We ran r²SCAN+rVV10 on orthorhombic NaPaSe<sub>2</sub>S in #63 and found that its electric field gradient (EFG) V<sub>zz</sub> at sodium nuclei is 0.31 ×10²¹ V/m², its asymmetry parameter η of the Na EFG tensor is 0.30, its Na quadrupolar coupling magnitude is 0.789 MHz, its highest nuclear quadrupole resonance frequency of sodium is 0.400 MHz, its electric field gradient (EFG) V<sub>zz</sub> at protactinium nuclei is 20.6 ×10²¹ V/m² and its asymmetry parameter η of the Pa EFG tensor is 0.08. We ran r²SCAN on monoclinic Y<sub>2</sub>Co<sub>2</sub>Ge<sub>2</sub>C in #12 and found that its electric field gradient (EFG) V<sub>zz</sub> at germanium nuclei is 10.2 ×10²¹ V/m², its asymmetry parameter η of the Ge EFG tensor is 0.07, its Ge quadrupolar coupling magnitude is 48.3 MHz, its highest nuclear quadrupole resonance frequency of germanium is 8.05 MHz, its electric field gradient (EFG) V<sub>zz</sub> at carbon nuclei is -2.95 ×10²¹ V/m² and its asymmetry parameter η of the C EFG tensor is 0.43. When orthorhombic Sr<sub>2</sub>CaPd in #63 is calculated with r²SCAN, the electric field gradient (EFG) V<sub>zz</sub> at strontium nuclei is 2.24 ×10²¹ V/m², the asymmetry parameter η of the Sr EFG tensor is 0.10, the Sr quadrupolar coupling magnitude is 16.5 MHz, the highest nuclear quadrupole resonance frequency of strontium is 2.75 MHz, the electric field gradient (EFG) V<sub>zz</sub> at calcium nuclei is 2.13 ×10²¹ V/m² and the asymmetry parameter η of the Ca EFG tensor is 0.17. When monoclinic Mg<sub>3</sub>Zr<sub>2</sub>NbN<sub>6</sub> in #12 is calculated with r²SCAN, the electric field gradient (EFG) V<sub>zz</sub> at zirconium nuclei is 0.93 ×10²¹ V/m², the asymmetry parameter η of the Zr EFG tensor is 0.26, the Zr quadrupolar coupling magnitude is 3.97 MHz, the highest nuclear quadrupole resonance frequency of zirconium is 1.18 MHz, the electric field gradient (EFG) V<sub>zz</sub> at niobium nuclei is 3.08 ×10²¹ V/m² and the asymmetry parameter η of the Nb EFG tensor is 0.32.